Simulation summary

r2SCAN+D3(BJ) run on W2MoS6 (space group Cm) finished: cell volume V (18 atoms) = 322.4 Å³, volume per atom = 17.91 Å³
r2SCAN+U run on La3MoO6 (space group R-3) finished: cell volume V (hexagonal axes, 60 atoms) = 991.2 Å³
WC run on YCo2As2 (space group I4/mmm) finished: cell volume V (Z = 2) = 154.3 Å³, volume per atom = 15.43 Å³
SevenNet-l3i5 (machine-learned potential) run on Ta4C2PS (space group P-6m2) finished: cell volume V (8 atoms) = 110.3 Å³, volume per atom = 13.78 Å³
r2SCAN+D4 run on zincblende magnesium sulfide finished: cell volume V (8 atoms) = 179.7 Å³, volume per atom = 22.46 Å³
DFT (r2SCAN) run on Ba3Zn2Ga3Si (space group P-6m2) finished: cell volume V (Z = 1) = 252.0 Å³
DFT (PBE) run on Ti3Sb (space group P6_3/mmc) finished: cell volume V (8 atoms) = 142.3 Å³
MS1 run on KYTe4 (space group P4/nbm) finished: cell volume V (12 atoms) = 418.5 Å³